DFT results

| Formula | Symmetry | Functional | Magnetic moment per atom [μ_B/atom] |
|---|---|---|---|
| Na2F | R-3m | r2SCAN+rVV10 | 0.00 |